Simulation summary

DFT (r2SCAN) gives L12 Pt$_{3}$Ag (#221) a calculated band gap with spin-orbit coupling of 0.00 eV. r2SCAN+U+rVV10 predicts that copper(II) chloroaluminate (CuAl$_{2}$Cl$_{8}$) (#14) has an energy above hull of 33 meV/atom and a density of 2.39 g/cm³. r2SCAN+rVV10 predicts that Dy(H2PO2)3 (C2/m) has a hole density of states mass of 4.5 m_e, an effective density of valence states at 300 K of 2.4e+20 per cm³ and a distance to the next valence band of 0.07 eV. r2SCAN+rVV10 gives Li$_{2}$Mg$_{4}$BiSbTe$_{2}$ (#8) a calculated band gap of 1.7 eV. hybrid DFT (HSE06) gives Cs3RbTe2 (P-4m2) an elastic constant C13 of 7.28 GPa, an elastic constant C33 of 17.98 GPa, an elastic constant C44 of 4.01 GPa, a Poisson's ratio (Hill average) of 0.317, a longitudinal speed of sound in a polycrystal of 2.189 km/s and a transverse speed of sound in a polycrystal of 1.133 km/s. r2SCAN+rVV10 gives Sr$_{8}$AuAs$_{5}$ (#82) a shear modulus of 24.5 GPa, a Young's modulus of 60.9 GPa, a Poisson ratio of 0.24, a density of 5.03 g/cm³, a hydrostatic bulk modulus of 39.4 GPa and a universal anisotropy index of 0.43. DFT (r2SCAN) gives La$_{23}$FeAl$_{72}$ (#187) (remark: the magnetic order is undecided) a net moment of 0.0 μB per atom. r2SCAN+rVV10 gives the monoclinic Ta$_{2}$O$_{5}$(100)/cubic LaAlO$_{3}$(110) interface a work of separation of 1.27 J/m², a shortest distance across of 1.92 Å and an interface dipole of 1.22 eV. DFT (r2SCAN) predicts that orthorhombic calcium bismuth tantalate has a field gradient Vzz (Ca) of -1.73 ×10²¹ V/m², a field gradient's asymmetry (Ca) of 0.21, a quadrupole coupling size (Ca) of 1.71 MHz, a highest NQR line (Ca) of 0.365 MHz, a field gradient Vzz (Bi) of -44.1 ×10²¹ V/m² and a field gradient's asymmetry (Bi) of 0.48. DFT (r2SCAN) gives TbB6 (Pm-3m) a plasma frequency of 6.00 eV, a rms Fermi velocity of 11.1 ×10⁵ m/s and a resistivity times mean free path of 15.8 ×10⁻¹⁶ Ω m². DFT (r2SCAN) predicts that MgAu2(SO4)4 (Fdd2) (remark: signs depend on the cell's orientation) has a Pockels coefficient (r13) of -1.14 pm/V, a Pockels coefficient (r33) of -0.92 pm/V, a Pockels coefficient (r51) of -0.33 pm/V, a Pockels coefficient (r23) of -0.28 pm/V and a Pockels coefficient (r42) of 0.26 pm/V. DFT (r2SCAN) gives Pd9Pt2Bi (P4/mmm) an electrons per atom (filled shells, Pd 4d) of 9.3, a band centre from the Fermi level (filled shells, Pd 4d) of -2.62 eV, an electrons per atom (filled shells, Pt 5d) of 9.0, a band centre from the Fermi level (filled shells, Pt 5d) of -2.80 eV, an electrons per atom (filled shells, Bi 6s) of 1.7 and a band centre from the Fermi level (filled shells, Bi 6s) of -11.43 eV. DD-RSH-CAM predicts that selenium substituting for arsenic in trisodium trithioarsenite (Na$_{3}$AsS$_{3}$) (#198) has a transition level above valence band (+1/-1) of 2.21 eV and a transition level below conduction band (+1/-1) of 2.13 eV. DFT (r2SCAN) predicts that ThRhSn (#189) has a resistivity at 300 K of 46 μΩ cm. r2SCAN+rVV10 gives RbAuZrS$_{3}$ (#11) a volume of 24 Å³ per atom. DFT (r2SCAN) gives the (212) surface of HfZnAl2 (P4/mmm) a surface energy of 1.8 J/m². DFT (r2SCAN) gives Pd6Au5Zn (Cmmm) an energy of formation of -0.2 eV per atom. DFT (r2SCAN) gives the (11-20) surface of AcAl3 (P63/mmc) a surface energy of 1.1 J/m². revPBE+D3 gives L21 Pd$_{2}$ZrSn an energy of formation of -0.8 eV per atom. DFT (r2SCAN) predicts that CaCuRhF$_{6}$ (#102) has an elastic constant (C11) of 95.1 GPa, an elastic constant (C12) of 79.3 GPa, an elastic constant (C13) of 76.7 GPa, an elastic constant (C33) of 143 GPa, an elastic constant (C44) of 15.3 GPa and an elastic constant (C66) of 50.8 GPa. DFT-PBEsol gives Zn$_{2}$Ga$_{2}$O$_{5}$ (#160) (ε$_{biax}$ = -3% in the (10-10) plane) a lowest optical phonon at the zone centre (negative if imaginary) of 57.33 cm⁻¹. DFT (r2SCAN) gives LaCr$_{2}$Al$_{20}$ (#227) an electrons per atom (filled shells, Al 3p) of 2.1 and a band centre from the Fermi level (filled shells, Al 3p) of -4.35 eV. DFT (r2SCAN) gives La2Ru4Ge3P (P4mm) an absorption of a small sphere in water (400 to 700 nm) of 14 μm²/μm³ and an absorption of a small sphere in water (700 to 1350 nm) of 7.2 μm²/μm³. r2SCAN shifted to the HSE06 gap gives La$_{6}$FeGe$_{2}$S$_{14}$ (#143) a refractive index at long wavelengths of 2.38, an electronic permittivity of 5.68, a refractive index at 589 nm of 2.48, a birefringence at long wavelengths of 0.027, a birefringence at 589 nm of 0.033 and an onset of direct absorption at 1 per μm of 3.39 eV. DFT (r2SCAN) predicts that BYF (BaY$_{2}$F$_{8}$) (#12) (temperature: 300 K) has a frequency below which heat is carried (50%) of 62 cm-1 and a frequency below which heat is carried (90%) of 243 cm-1. DFT-PBEsol predicts that Pd$_{5}$Bi (#67) (+2.25% uniaxial deformation along [100]) has a calculated band gap of 0.0 eV. DFT (r2SCAN) predicts that MgTiN2 (R-3m) has a density of 4.27 g/cm³, an energy above competing phases of -120 meV/atom and a cohesive energy of 5.56 eV/atom. DFT-PBEsol gives Co substituting for V in AlB2-type VB2 (P6/mmm) (25% Co) a density of states within about 0.4 eV of the Fermi level of 0.466 states/eV per atom. LDA+U predicts that Sr$_{2}$MnSnO$_{6}$ (#87) (ε$_{biax}$ = +2.4% in the (001) plane) has a calculated band gap of 0.2 eV. r2SCAN with HSE06 band edges predicts that F on O's site in CsK2Ho(PO4)2 (P-3m1) (site 2d at 1/3 2/3 0.92) (remark: 4f levels left out) has a transition level above valence band (+1/-1) of 4.36 eV and a transition level below conduction band (+1/-1) of 2.44 eV. DFT (r2SCAN) gives CrNi$_{3}$Pd$_{4}$ (#12) a mean Bader charge (Cr) of 0.99 e, a mean Bader charge (Ni) of 0.20 e and a mean Bader charge (Pd) of -0.40 e. r2SCAN+rVV10 predicts that SiN$_{1.174}$ glass (2.994 g/cc) (remark: a learned potential made the glass; this method failed its lab check; its conductivities tend to be low) has a Allen-Feldman thermal conductivity at 300 K of 1.44 W/(m K) and a thermal diffusivity at 300 K of 0.697 mm²/s.